crystal & space group & method & result \\
\hline
Pd2Ni2Al & I4/mmm & SCAN+rVV10 & volume of the unit cell (Z = 2) 125.9 Å³ \\
312 MAX phase Ti$_3$C$_2$Ge & - & r²SCAN & volume of the unit cell 147.3 Å³; number of formula units Z 2; volume per atom 12.27 Å³ \\
PtAg$_4$Se$_3$ & P2$_1$/c & r2SCAN+rVV10 & volume of the unit cell 644.8 Å³; number of atoms in the cell 32 \\
MoYO$_3$ & Pnma & r2SCAN+U & volume of the unit cell 247.4 Å³; number of atoms in the cell 20 \\
LiCdSb & P63mc & PET-OMat-S+D3(BJ) (machine-learned potential) & volume of the unit cell (Z = 2) 139.6 Å³ \\
ZrPd2In & Fm-3m & r²SCAN & volume of the unit cell 285.7 Å³; number of formula units Z 4 \\
CuCo$_4$Sc$_5$ & P4/mmm & GGA-PBEsol & volume of the unit cell 149.1 Å³; number of atoms in the cell 10 \\
Sr$_2$TeS & R$\bar{3}$m & r²SCAN & volume of the unit cell (hexagonal axes) 388.1 Å³; number of formula units Z 3; volume per atom 32.34 Å³ \\
SnBa$_2$S$_4$ & P2$_1$/c & r²SCAN & volume of the unit cell (Z = 4) 822.1 Å³ \\
MgAs2O6 & P-31m & DFT-LDA & volume of the unit cell 87.25 Å³; number of formula units Z 1 \\
PbSO3 & P21/m & MACE-MPA-0 (machine-learned potential) & volume of the unit cell 157.5 Å³; number of formula units Z 2; volume per atom 15.75 Å³ \\
scandium oxide (Sc$_2$O$_3$) & R3m & SevenNet-l3i5+D3(BJ) (machine-learned potential) & volume of the unit cell (hexagonal axes) 184.3 Å³; number of formula units Z 3; volume per atom 12.29 Å³ \\
Y$_2$SrTe$_4$ & Cmcm & GGA-PBEsol & volume of the unit cell 929.3 Å³; number of formula units Z 4 \\
1T-MnLi$_2$O$_2$ & - & GGA-PBE & volume of the unit cell (Z = 1) 46.70 Å³ \\
Y$_2$La$_4$Ge$_3$Se$_3$ & C2/m & GGA-PBEsol & volume of the unit cell 650.4 Å³; number of formula units Z 2; volume per atom 27.10 Å³ \\
anti-B-sesquioxide-type Mg3N2 & C2/m & r²SCAN & volume of the unit cell 343.5 Å³; number of atoms in the cell 30 \\
Zn$_3$PdNi$_2$ & P4/mmm & r²SCAN & volume of the unit cell 74.14 Å³; number of formula units Z 1 \\
ZrBaN$_2$ & P4/nmm & PET-OMAD-S (machine-learned potential) & volume of the unit cell 142.8 Å³; number of atoms in the cell 8 \\
OsLuTm$_4$Te$_4$ & P$\bar{1}$ & r2SCAN+rVV10 & volume of the unit cell (20 atoms) 552.4 Å³ \\
ZrSnSe2Te2 & P-3m1 & r2SCAN+D3(BJ) & volume of the unit cell (Z = 1) 175.1 Å³; volume per atom 29.18 Å³ \\
Y$_4$BSeS$_2$ & Cmmm & GGA-PBEsol & volume of the unit cell (16 atoms) 331.8 Å³ \\
CsYbBr3 & Pm-3m & r2SCAN+rVV10 & volume of the unit cell 180.5 Å³; number of formula units Z 1 \\
WMoY$_2$As$_6$ & Pm & MS-B86bl & volume of the unit cell 304.4 Å³; number of formula units Z 1 \\
SrSbAs & Cm & r2SCAN+rVV10 & volume of the unit cell (Z = 4) 344.9 Å³ \\